* triclinic Rb2I2BrCl (P-1), 2 + 2 superlattice: r2SCAN+D3(BJ) mean high-frequency relative permittivity 3.161, mean long-wavelength refractive index 1.778